DFT results

Within r²SCAN, Cu$_3$Si in Pmmn is found to have a plasma energy (a) of 8.0 eV, a plasma energy (b) of 7.1 eV and a plasma energy (c) of 6.5 eV.

Within PBEsol with spin–orbit coupling, Sc$_8$Te in P$\bar{6}$2m is found to have a plasma energy of 2.3 eV, a root mean square Fermi speed of 0.21 ×10⁶ m/s, a coupling weighted logarithmic mean phonon energy of 16 meV, a coupling weighted root mean square phonon energy of 18 meV, a lambda times mean square phonon energy of 110 meV² and a phonon energy below which half of lambda lies of 16 meV.

Nb$_4$Mo$_3$Ru in Pmmm was studied in r²SCAN, where its plasma energy (a) equals 6.2 eV, its plasma energy (b) equals 6.2 eV and its plasma energy (c) equals 5.5 eV.

Co$_2$FeGa in P4/mmm was studied in PBEsol, where its plasma energy (carriers by spin, majority) equals 4.0 eV, its states at Fermi level (carriers by spin, majority) equals 0.24 per eV per atom, its electron phonon coupling lambda (carriers by spin, majority) equals 0.17, its transport electron phonon coupling (carriers by spin, majority) equals 0.20, its plasma energy (carriers by spin, minority) equals 1.4 eV and its states at Fermi level (carriers by spin, minority) equals 0.15 per eV per atom.

Within r²SCAN, Sc$_5$AsS$_5$ in C2/m is found to have a plasma energy of 3.7 eV, a root mean square Fermi speed of 0.58 ×10⁶ m/s, a coupling weighted logarithmic mean phonon energy of 25 meV, a coupling weighted root mean square phonon energy of 28 meV, a lambda times mean square phonon energy of 200 meV² and a phonon energy below which half of lambda lies of 25 meV.

La$_8$As$_3$SeS$_4$ in R$\bar{3}$m was studied in r²SCAN, where its plasma energy (a) equals 3.6 eV and its plasma energy (c) equals 4.0 eV.

VSiAs in P4/nmm was studied in r²SCAN, where its plasma energy equals 1.9 eV, its root mean square Fermi speed equals 0.36 ×10⁶ m/s, its coupling weighted logarithmic mean phonon energy equals 24 meV, its coupling weighted root mean square phonon energy equals 30 meV, its lambda times mean square phonon energy equals 89 meV² and its phonon energy below which half of lambda lies equals 24 meV.

Nb$_2$Cr$_3$Al in R$\bar{3}$m was studied in r²SCAN, where its plasma energy equals 4.3 eV, its root mean square Fermi speed equals 0.42 ×10⁶ m/s, its states of both spins at Fermi level equals 0.54 per eV per atom, its electron phonon coupling lambda equals 0.31, its transport electron phonon coupling equals 0.31 and its phonon energy below which half of the transport coupling lies equals 24 meV.

Within r²SCAN, YNi3Al9 in R32 is found to have a plasma energy of 3.4 eV, a root mean square Fermi speed of 0.65 ×10⁶ m/s, a states of both spins at Fermi level of 0.16 per eV per atom, an electron phonon coupling lambda of 0.13, a transport electron phonon coupling of 0.13 and a phonon energy below which half of the transport coupling lies of 27 meV.

MoNiP$_2$ in P6$_3$/mmc was studied in r²SCAN, where its plasma energy equals 3.4 eV, its root mean square Fermi speed equals 0.48 ×10⁶ m/s, its coupling weighted logarithmic mean phonon energy equals 23 meV, its coupling weighted root mean square phonon energy equals 28 meV, its lambda times mean square phonon energy equals 200 meV² and its phonon energy below which half of lambda lies equals 20 meV.

La$_3$Te$_2$S in P$\bar{3}$m1 was studied in PBEsol with spin–orbit coupling, where its plasma energy (a) equals 3.7 eV and its plasma energy (c) equals 4.0 eV.

MoPt in Pmma was studied in r²SCAN, where its plasma energy equals 5.2 eV, its root mean square Fermi speed equals 0.49 ×10⁶ m/s, its states of both spins at Fermi level equals 0.67 per eV per atom, its electron phonon coupling lambda equals 0.39, its transport electron phonon coupling equals 0.44 and its phonon energy below which half of the transport coupling lies equals 22 meV.

BaCu in P6$_3$/mmc was studied in r²SCAN, where its plasma energy equals 2.7 eV, its root mean square Fermi speed equals 0.48 ×10⁶ m/s, its coupling weighted logarithmic mean phonon energy equals 8.5 meV, its coupling weighted root mean square phonon energy equals 10 meV, its lambda times mean square phonon energy equals 20 meV² and its phonon energy below which half of lambda lies equals 8.3 meV.